DFT results

According to SevenNet-l3i5+D3(BJ) (machine-learned potential), Tl4H4Te3Se (P1) has a conventional cell volume (12 atoms) of 334.6 Å³. According to DFT (PBEsol), AgAl3 (P4/mmm) has a unit cell volume of 65.01 Å³, a number of formula units Z of 1 and a volume per atom of 16.25 Å³. According to DFT (PBE), TaNiSi (Pnma) has a cell volume (12 atoms) of 162.5 Å³ and a volume per atom of 13.54 Å³. According to r2SCAN meta-GGA, Fe3WN4 (Pm-3m) has a conventional cell volume (8 atoms) of 75.68 Å³ and a volume per atom of 9.460 Å³.